Calculated properties

Within r²SCAN, niobium cobalt silicide (Nb₄Co₄Si₇) (I4/mmm) is found to have a superconducting gap Δ of 0.023 meV, a London length λ_L of 94 nm, a SC coherence length (ξ) of 1600 nm, a renormalized Sommerfeld coefficient γ_0(1 + λ_ep) of 24 mJ/(K² mol of formula units), a sum of the spin-up and spin-down DOS at the Fermi energy of 0.50 per eV per atom and a free-carrier plasma frequency of 2.4 eV. calcium palladium phosphide (Ca₄Pd₅P₅) (Cmcm) was studied in PBEsol, where its superconducting gap Δ equals 0.036 meV, its London length λ_L equals 75 nm, its SC coherence length (ξ) equals 1900 nm, its renormalized Sommerfeld coefficient γ_0(1 + λ_ep) equals 15 mJ/(K² mol of formula units), its sum of the spin-up and spin-down DOS at the Fermi energy equals 0.33 per eV per atom and its free-carrier plasma frequency equals 3.1 eV. Within r²SCAN, the Ba-Rh-Ga compound BaRh₃Ga₂ (P6/mmm) is found to have a superconducting gap Δ of 0.016 meV, a London length λ_L of 44 nm, a SC coherence length (ξ) of 6900 nm, a renormalized Sommerfeld coefficient γ_0(1 + λ_ep) of 7.6 mJ/(K² mol of formula units), a sum of the spin-up and spin-down DOS at the Fermi energy of 0.39 per eV per atom and a free-carrier plasma frequency of 5.2 eV. Within r²SCAN, CaRh2 (Fd-3m) is found to have a superconducting gap Δ of 3.3 meV, a relative spread of the superconducting gap of 19 %, a London length λ_L of 68 nm, a SC coherence length (ξ) of 8.2 nm, a renormalized Sommerfeld coefficient γ_0(1 + λ_ep) of 24 mJ/(K² mol of formula units) and a sum of the spin-up and spin-down DOS at the Fermi energy of 1.21 per eV per atom. the Sc-Pt compound Sc₂Pt (Pnma) was studied in r²SCAN, where its superconducting gap Δ equals 0.093 meV, its London length λ_L equals 110 nm, its SC coherence length (ξ) equals 290 nm, its renormalized Sommerfeld coefficient γ_0(1 + λ_ep) equals 11 mJ/(K² mol of formula units), its sum of the spin-up and spin-down DOS at the Fermi energy equals 1.01 per eV per atom and its free-carrier plasma frequency equals 2.2 eV. Within r²SCAN, the Fe-Co-Al compound FeCoAl₁₂ (Amm2) is found to have a superconducting gap Δ of 0.032 meV, a London length λ_L of 66 nm, a SC coherence length (ξ) of 2200 nm, a renormalized Sommerfeld coefficient γ_0(1 + λ_ep) of 15 mJ/(K² mol of formula units), a sum of the spin-up and spin-down DOS at the Fermi energy of 0.33 per eV per atom and a free-carrier plasma frequency of 3.5 eV. strontium palladium germanide (SrPd₅Ge₂) (Immm) was studied in r²SCAN, where its superconducting gap Δ equals 0.023 meV, its London length λ_L equals 56 nm, its SC coherence length (ξ) equals 3600 nm, its renormalized Sommerfeld coefficient γ_0(1 + λ_ep) equals 10 mJ/(K² mol of formula units), its sum of the spin-up and spin-down DOS at the Fermi energy equals 0.40 per eV per atom and its free-carrier plasma frequency equals 4.1 eV. the Ba-Bi compound Ba₂Bi₃ (Immm) was studied in PBEsol + spin-orbit coupling, where its superconducting gap Δ equals 0.21 meV, its relative spread of the superconducting gap equals 59 %, its London length λ_L equals 78 nm, its SC coherence length (ξ) equals 360 nm, its renormalized Sommerfeld coefficient γ_0(1 + λ_ep) equals 8.7 mJ/(K² mol of formula units) and its sum of the spin-up and spin-down DOS at the Fermi energy equals 0.44 per eV per atom. barium nickel silicide (Ba₂NiSi₃) (P-62m) was studied in r²SCAN, where its superconducting gap Δ equals 0.022 meV, its London length λ_L equals 85 nm, its SC coherence length (ξ) equals 2800 nm, its renormalized Sommerfeld coefficient γ_0(1 + λ_ep) equals 8.4 mJ/(K² mol of formula units), its sum of the spin-up and spin-down DOS at the Fermi energy equals 0.43 per eV per atom and its free-carrier plasma frequency equals 2.7 eV. Within r²SCAN, the Ti-Co-Ga compound TiCoGa₅ (P4/mmm) is found to have a superconducting gap Δ of 0.059 meV, a relative spread of the superconducting gap of 180 %, a London length λ_L of 49 nm, a SC coherence length (ξ) of 1500 nm, a renormalized Sommerfeld coefficient γ_0(1 + λ_ep) of 8.4 mJ/(K² mol of formula units) and a sum of the spin-up and spin-down DOS at the Fermi energy of 0.36 per eV per atom. Within r²SCAN, the Ba-Zn-Ga-Al compound Ba₂ZnGa₄Al₃ (P-4m2) is found to have a superconducting gap Δ of 0.023 meV, a London length λ_L of 60 nm, a SC coherence length (ξ) of 4700 nm, a renormalized Sommerfeld coefficient γ_0(1 + λ_ep) of 8.8 mJ/(K² mol of formula units), a sum of the spin-up and spin-down DOS at the Fermi energy of 0.27 per eV per atom and a free-carrier plasma frequency of 3.9 eV. the Nb-Au compound Nb₃Au₂ (I4/mmm) was studied in r²SCAN, where its superconducting gap Δ equals 0.16 meV, its relative spread of the superconducting gap equals 75 %, its London length λ_L equals 56 nm, its SC coherence length (ξ) equals 380 nm, its renormalized Sommerfeld coefficient γ_0(1 + λ_ep) equals 12 mJ/(K² mol of formula units) and its sum of the spin-up and spin-down DOS at the Fermi energy equals 0.66 per eV per atom. hafnium titanium nitride (HfTi₃N₄) (Pm-3m) was studied in r²SCAN, where its superconducting gap Δ equals 2.2 meV, its relative spread of the superconducting gap equals 34 %, its London length λ_L equals 35 nm, its SC coherence length (ξ) equals 37 nm, its renormalized Sommerfeld coefficient γ_0(1 + λ_ep) equals 15 mJ/(K² mol of formula units) and its sum of the spin-up and spin-down DOS at the Fermi energy equals 0.42 per eV per atom. the Y-Ni-Sn compound Y₂Ni₂Sn (Immm) was studied in PBEsol + spin-orbit coupling, where its superconducting gap Δ equals 0.023 meV, its London length λ_L equals 65 nm, its SC coherence length (ξ) equals 2500 nm, its renormalized Sommerfeld coefficient γ_0(1 + λ_ep) equals 11 mJ/(K² mol of formula units), its sum of the spin-up and spin-down DOS at the Fermi energy equals 0.66 per eV per atom and its free-carrier plasma frequency equals 3.6 eV. the Sr-Ir-Ga compound Sr₃Ir₄Ga₄ (I-43m) was studied in PBEsol + spin-orbit coupling, where its superconducting gap Δ equals 0.16 meV, its relative spread of the superconducting gap equals 17 %, its London length λ_L equals 110 nm, its SC coherence length (ξ) equals 210 nm, its renormalized Sommerfeld coefficient γ_0(1 + λ_ep) equals 26 mJ/(K² mol of formula units) and its sum of the spin-up and spin-down DOS at the Fermi energy equals 0.66 per eV per atom.